DFT results

Dilute-limit Al incorporation in Ta3B2 (P4/mbm) was studied in DFT (r2SCAN) (remark: it replaces Ta; with a chemical potential of -0.17 eV for the replaced atom), where its solution enthalpy referenced to the pure solute element equals 0.66 eV.

Dilute-limit Pt incorporation in ErPdAs (Pnma) was studied in DFT (r2SCAN) (remark: it replaces Pd; with a chemical potential of -0.36 eV for the replaced atom), where its solution enthalpy referenced to the pure solute element equals -0.32 eV.